First-principles data

Calculations on MgZn2IrO6 (space group R3, No. 146) with r²SCAN yield a spin-orbit-corrected cohesive energy E_coh of 4.32 eV atom⁻¹.
Calculations on Ni12IrGe3 (space group P4/mmm, No. 123) with r2SCAN + spin-orbit coupling yield a net spin magnetization of 0.31 T.